| formula | symmetry | case | theory | remark | result | observed |
|---|---|---|---|---|---|---|
| WN2 | Fd-3m, No. 227 | - | LDA | - | lowest q = 0 optical phonon frequency ν_opt (minus sign if imaginary) 75.62 1/cm | - |
| Ca4Pt4Si3 | C2/c | - | r2SCAN | - | density of states at the Fermi level 0.25 per eV per atom | - |
| Na2RbSbO4 | I-42m, No. 121 | - | r2SCAN | - | density-of-states mass of conduction electrons 0.47 m_0; conduction-band effective DOS at 300 K 8e+18 cm⁻³; energy separation between the two lowest conduction bands 4.35 eV; hole mass 7.4 m_0; hole density-of-states effective mass 21 m_0; Nv at 300 K 2.3e+21 cm⁻³ | - |
| ZrC5H5Br3 | P-1 | holes | r2SCAN+SOC | - | Seebeck coefficient (1e+18 cm⁻³ doping, 900 K) 734 μV/K; Seebeck coefficient (1e+19 cm⁻³ doping, 900 K) 536 μV/K; Seebeck coefficient (1e+20 cm⁻³ doping, 900 K) 337 μV/K; Seebeck coefficient (1e+21 cm⁻³ doping, 900 K) 140 μV/K | - |
| CsAl3Se8O21 | P-62c, No. 190 | - | r2SCAN | - | stiffness coefficient c11 61.2 GPa; stiffness coefficient c12 19.5 GPa; stiffness coefficient c13 21.2 GPa; stiffness coefficient c33 129 GPa; stiffness coefficient c44 25.6 GPa | - |
| Mo2LaSi2C | P4/mmm, No. 123 | uniaxial strain ε = +1.6% along [110] | HSE06 | - | DOS within ~0.2 eV of EF 0.329 states/eV per atom; energy relative to the unstrained structure 3.290 meV/atom; uniaxial stress σ (positive in tension) 3.945 GPa | - |
| Zn2PdSc3 | P-3m1, No. 164 | - | r2SCAN | - | unsigned quadrupole coupling constant (QCC) of Zn 0.279 MHz; highest Zn NQR frequency 0.084 MHz | - |
| NbTa2TiB4 | Pmm2, No. 25 | - | r2SCAN | - | Ti 3d projected DOS at the Fermi level (states/eV per Ti atom) 0.45; Ta 5d projected DOS at the Fermi level (states/eV per Ta atom) 0.36; Nb 4d projected DOS at the Fermi level (states/eV per Nb atom) 0.45; B 2p projected DOS at the Fermi level (states/eV per B atom) 0.043 | - |
| InZn7Ca2 | P-4m2, No. 115 | - | r2SCAN | - | unsigned quadrupole coupling constant (QCC) of In 95.0 MHz; highest In NQR frequency 15.8 MHz | - |
| hashemite (CrBaO4) | - | - | vdW-DF3-opt2 | - | theoretical band gap 2.83 eV | band gap = 2.6 eV |
| wurtzite ZnTe | - | +1.5% (10-10) biaxial strain, out-of-plane dimension fixed | r2SCAN+D3(BJ) | - | energy relative to the unstrained structure 4.705 meV/atom; mean in-plane stress σ∥ (positive = tensile) 1.733 GPa | - |
| Sc3Ce2Si4 | Pnma, No. 62 | - | r2SCAN | - | Js 0.19 T; degree of spin polarisation at the Fermi energy 56 % | - |
| CdAg2SiSeS3(110) surface | Cm, No. 8 | a half layer of Se termination above Ag and, on the other side, a half layer of Se termination above Cd | r2SCAN | - | average surface energy of the two slab faces 0.44 J m⁻²; height of occupied surface states above the valence-band maximum (VBM) 0.50 eV; mean direction-averaged surface stress (tensile positive) 0.2 N/m | - |
| InCoTlF6 | C2/m, No. 12 | - | r2SCAN+U shifted to the HSE06 gap | - | long-wavelength refractive index 1.57; electronic dielectric constant 2.46; index of refraction at 589 nm 1.59; static electronic birefringence 0.006; birefringence (λ = 589 nm) 0.006; Abbe's number 38 | - |
| Co13Lu3B2 | Cmmm, No. 65 | double counting: fixed, bands: pbesol, kelvin: 600 | PBEsol+DMFT at 600 K with a fixed double counting | - | spectral weight on magnetic ions normalised to the total at the poorer edge of the DMFT energy gap, assigned 0 if there is no gap or a broad band sets it 0.00 % | - |
| TaTiN | P4/mmm, No. 123 | - | r2SCAN | - | interband part of Im ε(ω) at a photon energy of 3 eV 19; interband part of Im ε(ω) at a photon energy of 5 eV 10 | - |
| ZnGaYLa | F-43m, No. 216 | - | PET-OMAD-S (machine-learned potential) | - | E_f -0.49 eV per atom | - |
| CdSr3C4N8 | R-3m, No. 166 | - | PBEsol | doubtful | directional harmonic mean hole mass ⟨1/mh*⟩⁻¹ 1.067 m_0 | - |
| ZrP2S6 | Fdd2, No. 43 | - | r2SCAN and r2SCAN+rVV10 | - | frequency of the highest polar LO mode 618 1/cm | - |
| WRu5Al4 | P4/mmm | - | PBEsol | without LO-TO splitting | ω_max(Γ) 347 1/cm | - |
| Ti3Zr3N | Fd-3m, No. 227 | - | r2SCAN | - | Zr-site Vzz 10.1 ×10²¹ V/m²; asymmetry parameter of the electric field gradient at Zr 0.69; unsigned quadrupole coupling constant (QCC) of Zr 43.2 MHz; highest Zr NQR frequency 12.0 MHz; N-site Vzz 0.46 ×10²¹ V/m²; asymmetry parameter of the electric field gradient at N 0.00 | - |
| HgCdC4N4Se4 | P1, No. 1 | substitutional I on the Se site, 1/8 substitution | LDA | - | net μ_spin per cell 0.932 μ_B; maximum spin magnetic moment on a single atom 0.339 μ_B | - |
| Sr3SeO6 | P21/c | electrons | HSE06+SOC | - | maximum PF/τ at 300 K with a Seebeck coefficient of at least 100 μV/K in magnitude 10 ×10¹⁰ W/(m K² s) | - |
| HgMgSi2P4 | I-4, No. 82 | substitutional Li on the Mg site, defect formation energy minimized over growth conditions | r2SCAN with HSE06 band edges | - | defect formation energy E^f for a mid-gap Fermi level 0.36 eV | - |
| GaGeSe3 | P-31m | - | r2SCAN+rVV10 | - | exfoliation energy 16.7 meV Å⁻²; E_exfoliation 59 meV/atom; interlayer binding energy for an energetically more favourable stacking 18.2 meV Å⁻²; ionisation energy of the monolayer 6.12 eV; E_vac − E_CBM (monolayer) 4.49 eV | - |
| NaGeSbO5 | C2/c | - | r2SCAN | - | rms atomic displacement of sodium per Cartesian direction at 298 K 0.144 Å; rms atomic displacement of germanium per Cartesian direction at 298 K 0.063 Å; rms atomic displacement of antimony per Cartesian direction at 298 K 0.058 Å; rms atomic displacement of oxygen per Cartesian direction at 298 K 0.087 Å | - |
| ReKCsS4 | P21/m, No. 11 | - | r2SCAN+rVV10 | - | unsigned quadrupole coupling constant (QCC) of K 1.84 MHz; highest K NQR frequency 1.01 MHz; Re-site Vzz -2.67 ×10²¹ V/m²; asymmetry parameter of the electric field gradient at Re 0.40; unsigned quadrupole coupling constant (QCC) of Re 125 MHz; highest Re NQR frequency 36.4 MHz | - |
| TiVN | P4/nmm | (001) surface | r2SCAN | - | electron work function 3.28 eV | - |
| Ag3ClF3 | P-1, No. 2 | - | r2SCAN | - | electron band mass 3.70 m_0 | - |
| FeMn3As4 | P2/m, No. 10 | - | r2SCAN | metallic, and in good metals electrons carry most of the heat | B/G 1.81; speed of sound (longitudinal) 4.69 km/s; sound velocity vT (shear mode) 2.64 km/s; average speed of sound 2.94 km/s; ΘD 342 K; lower limit of lattice thermal conductivity 0.85 W m⁻¹ K⁻¹ | - |
| ordered W0.5Mo0.5B | Amm2, No. 38 | - | r2SCAN | - | bulk modulus 342 GPa | - |
| CaLa2Rh | R-3m | - | r2SCAN | - | plasma frequency ωp 3.02 eV; Fermi velocity vF (rms) 3.71 ×10⁵ m/s; product of resistivity and mean free path 21.3 ×10⁻¹⁶ Ω m²; ωp,min 2.72 eV; largest intraband plasma frequency 3.16 eV; product of bulk resistivity and mean free path (ρ0λ) along the optimal axis 19.9 ×10⁻¹⁶ Ω m² | - |